Within r2SCAN+rVV10, a-Hf21.9Ta9.8O68.3 (remark: a learned potential made the glass; this method failed its lab check; its conductivities tend to be low) is found to have a κ_AF(300 K) of 0.821 W m⁻¹ K⁻¹ and a heat diffusivity at room temperature of 0.327 mm²/s. Within r2SCAN+rVV10, amorphous antimony-tellurium-selenium (41 at.% Sb, 31 at.% Te and 28 at.% Se) (remark: a learned potential made the glass; this method failed its lab check; its conductivities tend to be low) is found to have a κ_AF(300 K) of 0.177 W m⁻¹ K⁻¹ and a heat diffusivity at room temperature of 0.144 mm²/s. a-Si0.118C0.882:H (15 at.% H, mass density 2.399 g cm⁻³) was studied in r2SCAN+rVV10 (remark: a learned potential made the glass; this method failed its lab check; its conductivities tend to be low), where its κ_AF(300 K) equals 1.27 W m⁻¹ K⁻¹ and its heat diffusivity at room temperature equals 0.673 mm²/s. Within r2SCAN+rVV10, a-Ga17.3Ge9.8W6.8O66 (remark: a learned potential made the glass; the cells have voids; this method failed its lab check; its conductivities tend to be low) is found to have a κ_AF(300 K) of 0.567 W m⁻¹ K⁻¹ and a heat diffusivity at room temperature of 0.274 mm²/s.